{"compound": "In4P3Bi", "space_group": "P-43m", "method": "mBEEF", "unit cell volume [Å³]": 230.0, "number of formula units Z": 1}
{"compound": "SiGeS4", "space_group": "I-4", "method": "HSE06", "unit cell volume [Å³]": 281.7, "number of atoms in the cell": 12, "volume per atom [Å³]": 23.47}
{"compound": "In5Ge3", "space_group": "P-1", "method": "r²SCAN", "unit cell volume (48 atoms) [Å³]": 1251}
{"compound": "CsKH6SnO6", "space_group": "R3", "method": "LDA", "unit cell volume (hexagonal axes, Z = 3) [Å³]": 475.9}
{"compound": "Ti3Ga2", "space_group": "R-3m", "method": "PET-OMat-S (machine-learned potential)", "unit cell volume (hexagonal axes, 15 atoms) [Å³]": 243.9}
{"compound": "Li2AgAsSeS3", "space_group": "Cm", "method": "MACE-MPA-0 (machine-learned potential)", "unit cell volume [Å³]": 360.0, "number of atoms in the cell": 16}
{"compound": "K3ScSb2", "space_group": "Ibam", "method": "r²SCAN+rVV10", "unit cell volume (24 atoms) [Å³]": 940.1}
{"compound": "CoPd3Cu2Sn6", "space_group": "P-3m1", "method": "PBEsol", "unit cell volume (12 atoms) [Å³]": 223.9}
{"compound": "Ca4Cu3AgCo2O4S4", "space_group": "C222", "method": "PBEsol", "unit cell volume (36 atoms) [Å³]": 507.3}
{"compound": "Ni2PdSn", "space_group": "Fm-3m", "method": "optB88-vdW", "unit cell volume (16 atoms) [Å³]": 229.8, "volume per atom [Å³]": 14.36}
{"compound": "Rb6PdH2", "space_group": "I4/mmm", "method": "r²SCAN+rVV10", "unit cell volume (18 atoms) [Å³]": 878.6, "volume per atom [Å³]": 48.81}
{"compound": "Mg2Zn3O5", "space_group": "Imm2", "method": "PBEsol", "unit cell volume [Å³]": 236.4, "number of formula units Z": 2}